Calculated properties

r2SCAN predicts that BeCdO2 (I-42d) (at a pressure of 4.5 GPa) has a lowest optical phonon at the zone centre (negative if imaginary) of 125.7 cm⁻¹, a mean lattice thermal conductivity at 300 K of 8.927 W/(m K), a lattice thermal conductivity across the c axis at 300 K of 9.206 W/(m K), a lattice thermal conductivity along the c axis at 300 K of 8.369 W/(m K) and a mean lattice thermal conductivity at 300 K with a single isotope of each element of 9.145 W/(m K). r2SCAN gives YbNb2O6 (C2/m) a magnetisation of 0.002 T and a spin polarisation at Fermi level of -87 %. r2SCAN predicts that WMnRh6 (P4/mmm) has a field gradient Vzz (W) of -3.60 ×10²¹ V/m², a field gradient's asymmetry (W) of 0.00, a field gradient Vzz (Mn) of -0.36 ×10²¹ V/m², a field gradient's asymmetry (Mn) of 0.00, a quadrupole coupling size (Mn) of 2.87 MHz and a highest NQR line (Mn) of 0.860 MHz. r2SCAN gives Na2Cr2US6 (C2/m) (remark: has imaginary modes; without LO-TO splitting) a highest zone-center phonon of 334 cm⁻¹. r2SCAN predicts that Ba3ZrTi2O9 (P-3m1) has a mean Bader basin volume (Ba) of 20.9 Å³, a mean Bader basin volume (Zr) of 9.8 Å³, a mean Bader basin volume (Ti) of 7.0 Å³ and a mean Bader basin volume (O) of 12.7 Å³. HSE06 gives TiPdCuAl (F-43m) a calculated band gap of 0.00 eV. r2SCAN gives Al(IO3)3 (P63) a static dielectric constant of 7.7. r2SCAN gives RbLa2Ti2NbO10 (P4mm) an energy above hull of 18 meV/atom, a cohesive energy of 6.64 eV/atom and a density of 5.21 g/cm³. r2SCAN gives Zn2Ge5N8 (P21/m) a density of 5.73 g/cm³ and a cohesive energy of 4.22 eV/atom. r2SCAN predicts that Y2Ru2CP2 (C2/m) has a states at the Fermi level of 0.55 per eV per atom. r2SCAN+rVV10 with HSE06 band edges predicts that a Ba vacancy in barium trisulfide (P-421m) (at the allowed chemical potentials that minimize its formation energy) (remark: further charges may be stable) has a formation energy with Fermi level in mid gap of 0.71 eV. PET-OMat-S (machine-learned potential) predicts that ullmannite-type IrBiS (uniaxially strained by -3.6% along [001]) has a volume of 19.6 Å³ per atom. r2SCAN gives BaInSn4 (F-43m) a reflectance (450 nm) of 76 %, a reflectance (550 nm) of 73 %, a reflectance (633 nm) of 76 % and a reflectance (650 nm) of 75 %. r2SCAN gives Hf2InN (P63/mmc) a free path beyond which half of the heat is carried at 300 K by the Boltzmann equation in r2SCAN of 41.0 nm, a share of the heat-carrying phonons' scattering that is by four-phonon collisions at 300 K by the Boltzmann equation in r2SCAN of 12.7 % and a rise in the lattice thermal conductivity in r2SCAN at 300 K with one isotope of each element of 5.85 %. HSE06 + spin-orbit coupling gives Hg0.3125Cd0.6875S/MgS0.5625Se0.125Te0.3125 on InP(001) an electron barrier from the first layer into the second of 1.766 eV, a hole barrier from the first layer into the second of -0.380 eV, a calculated first layer's gap of 1.474 eV and a calculated second layer's gap of 2.859 eV. r2SCAN with HSE06 band edges predicts that a Si atom occupying a vanadium lattice site in scandium vanadate (Cmcm) (remark: further charges may be stable) has a transition level above valence band (0/-1) of 1.39 eV and a transition level below conduction band (0/-1) of 3.24 eV. LDA predicts that Ca3NiSn3 (C2/m) has a shear modulus of 31 GPa and a Young's modulus of 78 GPa. HSE06 + spin-orbit coupling predicts that CdGaSbSe (R3m) has a undoped Seebeck coefficient (600 K) of -284 μV/K and a undoped Seebeck coefficient (900 K) of -220 μV/K. r2SCAN+rVV10 gives SbO2H5Cl6 (C2/c) an elastic constant (C11) of 22.0 GPa, an elastic constant (C12) of 12.7 GPa, an elastic constant (C13) of 7.8 GPa, an elastic constant (C22) of 20.6 GPa, an elastic constant (C23) of 5.9 GPa and an elastic constant (C33) of 23.7 GPa. r2SCAN+rVV10 predicts that amorphous Hf92Nb8 oxide (remark: a learned potential made the glass) has a Cahill-Pohl minimum thermal conductivity at 300 K of 0.92 W/(m K), a Cahill-Pohl minimum thermal conductivity at high temperature of 1.0 W/(m K), a longitudinal speed of sound of 4.85 km/s and a transverse speed of sound of 2.49 km/s. r2SCAN predicts that In(SeO3)F (P21/m) has a calculated least direct gap of 4.14 eV. r2SCAN predicts that a (1 1 1) slab of La3AuO (Pnma) has a surface energy of 0.96 J/m². r2SCAN predicts that MgRh2Ga (Fm-3m) has a states at the Fermi level per eV per atom of its element (Rh 4d) of 0.38, a states at the Fermi level per eV per atom of its element (Ga 4s) of 0.040 and a states at the Fermi level per eV per atom of its element (Ga 4p) of 0.18. r2SCAN+rVV10 gives C24H12I4N2 (P-1) an electron density of states mass of 5.0 m_e, an effective density of conduction states at 300 K of 2.8e+20 per cm³, a distance to the next conduction band of 0.58 eV, a hole mass of 1.8 m_e, a hole density of states mass of 4.0 m_e and an effective density of valence states at 300 K of 2e+20 per cm³. r2SCAN + spin-orbit coupling gives LaVSn3 (P63/mmc) an orbital moments (spins along c, V) of -0.016 μB and an orbital moments (spins along a, V) of -0.035 μB. LDA gives neutral Mg on the Bi site in a sheet of MgZnBi (24-atom supercell) a calculated gap between filled and empty levels of 0.000 eV. r2SCAN predicts that a (2 0 1) slab of V6AlGe (Pm-3) has a work function of 4.34 eV. r2SCAN gives TmAlCO (P63mc) a formation energy of -1.94 eV per atom. r2SCAN shifted to the HSE06 gap gives MgH4C4O6 (C2/c) a refractive index at long wavelengths of 1.58, an electronic permittivity of 2.49, a refractive index at 589 nm of 1.59, a birefringence at long wavelengths of 0.116, a birefringence at 589 nm of 0.123 and a Abbe number of 61. PBEsol predicts that SrCdSn2P4 (I-4) has a lowest optical phonon at the zone centre (negative if imaginary) of 46.43 cm⁻¹. r2SCAN gives Na2CaCdAs2 (Pmc21) an energy above hull of 0.0 meV/atom, a cohesive energy of 2.67 eV/atom and a density of 4.10 g/cm³. r2SCAN gives FeSbSe (P21/c) (temperature: 600 K) a lattice thermal conductivity (a) of 7.8 W/(m K), a lattice thermal conductivity (b) of 7.3 W/(m K) and a lattice thermal conductivity (c) of 7.9 W/(m K).